Simulation summary

* SnSe2O6 in P21/c, -1.2% biaxial strain in the (100) plane: SevenNet-l3i5 (machine-learned potential) frequency of the lowest Γ-point optical mode (negative values denote imaginary frequencies) 30.83 cm-1
* zinc-blende InSb in F-43m, -2% uniaxial strain along [110]: GGA-PBEsol frequency of the lowest Γ-point optical mode (negative values denote imaginary frequencies) 174.4 cm-1, orientation-averaged phonon thermal conductivity at 300 K 13.50 W/m-K, mean κ_lat of the monoisotopic crystal at T = 300 K 13.59 W/m-K [experimental value: InSb (F-43m): thermal conductivity 18 W/(m K) (1e+17 carriers per cm³, 273 K, n-type)]
* Co3PdMn4 in Im-3m, no. 229, on the lattice of Co3NiMn4: GGA-PBEsol frequency of the lowest Γ-point optical mode (negative values denote imaginary frequencies) 146.7 cm-1
* Zn7Se6Te in R3m, no. 160: MACE-MPA-0 (machine-learned potential) frequency of the lowest Γ-point optical mode (negative values denote imaginary frequencies) 25.22 cm-1
* Cu2GeS2Se in Imm2, no. 44, +1% biaxial strain in the (001) plane, other dimensions held: GGA-PBEsol frequency of the lowest Γ-point optical mode (negative values denote imaginary frequencies) 68.84 cm-1
* PtFe2Ni in R-3m, no. 166: r2SCAN meta-GGA frequency of the lowest Γ-point optical mode (negative values denote imaginary frequencies) 57.55 cm-1
* TiRuCoP2 in I-4m2: PET-OMat-S (machine-learned potential) frequency of the lowest Γ-point optical mode (negative values denote imaginary frequencies) 48.98 cm-1
* Rh2ZnAl in Fm-3m, no. 225: HSE06 hybrid DFT frequency of the lowest Γ-point optical mode (negative values denote imaginary frequencies) 209.5 cm-1
* LiTlC in F-43m, no. 216: PET-OMat-S (machine-learned potential) frequency of the lowest Γ-point optical mode (negative values denote imaginary frequencies) 308.4 cm-1
* B3PAsSb in Cm, no. 8, +0.8% uniaxial strain along [100]: GGA-PBEsol frequency of the lowest Γ-point optical mode (negative values denote imaginary frequencies) 146.3 cm-1, orientation-averaged phonon thermal conductivity at 300 K 147.6 W/m-K, mean κ_lat of the monoisotopic crystal at T = 300 K 168.9 W/m-K
* Hg4S2SeTe in P3m1: PET-MAD-S 1.6 (machine-learned potential) frequency of the lowest Γ-point optical mode (negative values denote imaginary frequencies) 12.75 cm-1
* Ti4Fe in I4/m, no. 87, at 6 GPa: MACE-MPA-0 (machine-learned potential) frequency of the lowest Γ-point optical mode (negative values denote imaginary frequencies) 91.15 cm-1